LDA predicts that Ge$_2$BiSb$_3$Se$_8$ [Cm] has a conventional cell volume (28 atoms) of 668.9 Å³. r²SCAN predicts that Sr$_2$Sn [Pnma] has a volume of the unit cell of 459.6 Å³, a number of formula units Z of 4 and a volume per atom of 38.30 Å³. rev-vdW-DF2 gives Ni$_2$Mo$_3$O$_8$ [P6$_3$mc] a volume of the unit cell (26 atoms) of 281.6 Å³. PBEsol predicts that R8 Ge [R$\bar{3}$] has a unit cell volume (hexagonal axes, 24 atoms) of 493.8 Å³. SevenNet-0 (machine-learned potential) predicts that Ag$_2$NiSn [Fm$\bar{3}$m] has a conventional cell volume of 277.9 Å³ and a number of atoms in the cell of 16. PBE predicts that SnWS$_4$ [Imma] has a volume of the unit cell of 571.3 Å³, a number of atoms in the cell of 24 and a volume per atom of 23.80 Å³. MS1 gives BaVN$_2$ [P4/nmm] a cell volume V (Z = 2) of 122.6 Å³. LDA predicts that MgLaAlO$_4$ [I4mm] has a cell volume (Z = 2) of 160.8 Å³ and a volume per atom of 11.49 Å³. SG4 predicts that TaW [R3] has a unit cell volume (hexagonal axes, Z = 12) of 407.7 Å³. PBE gives TiNbS$_4$ [P$\bar{4}$m2] a unit cell volume of 111.8 Å³ and a number of formula units Z of 1. PET-OMat-S (machine-learned potential) predicts that Eu$_2$BiSb$_2$ [Immm] has a volume of the conventional unit cell of 320.5 Å³, a number of atoms in the cell of 10 and a volume per atom of 32.05 Å³. MACE-MPA-0 (machine-learned potential) gives CuAgSO$_4$ [I$\bar{4}$] a unit cell volume (Z = 2) of 200.5 Å³ and a volume per atom of 14.32 Å³. PET-OMat-S (machine-learned potential) predicts that RuMn$_3$N [C2] (remark: not the ground state; doubtful: it relaxed to a cell whose proportions differ from the given one's by over 8%) has a cell volume (Z = 4) of 227.0 Å³. r²SCAN predicts that IrAsTe [Pca21] has a unit cell volume (12 atoms) of 239.4 Å³ and a volume per atom of 19.95 Å³. r²SCAN gives CrFeIr$_2$ [Pmmm] a unit cell volume (Z = 1) of 53.44 Å³ and a volume per atom of 13.36 Å³. PET-OMAD-S (machine-learned potential) gives YSc$_2$N$_3$ [P$\bar{3}$m1] a volume of the conventional unit cell (Z = 1) of 73.00 Å³. LDA predicts that BaCaMg$_4$Sb$_2$Bi$_2$ [Cm] has a unit cell volume of 599.4 Å³ and a number of atoms in the cell of 20. r²SCAN predicts that Sr2La2CuTi3O12 [P4/mmm] has a volume of the unit cell (20 atoms) of 252.8 Å³. PBEsol gives Co$_4$ZnGaN$_2$ [P$\bar{6}$m2] a cell volume of 79.40 Å³, a number of atoms in the cell of 8 and a volume per atom of 9.926 Å³. PET-OMat-S (machine-learned potential) predicts that MgBeSn2P2As2 [P1] has a cell volume (Z = 1) of 192.3 Å³ and a volume per atom of 24.04 Å³. PET-OMAD-S (machine-learned potential) gives Ga$_4$BAs$_5$ [I$\bar{4}$m2] a unit-cell volume (Z = 2) of 413.1 Å³. r²SCAN gives La$_3$RhPd [P2$_1$/c] a unit cell volume (20 atoms) of 569.8 Å³. r²SCAN predicts that Cs$_2$HgPb [Cmcm] has a unit cell volume (Z = 4) of 768.0 Å³ and a volume per atom of 48.00 Å³. r²SCAN gives Zn2Cd2Se3Te [Pm] a cell volume of 217.4 Å³ and a number of formula units Z of 1.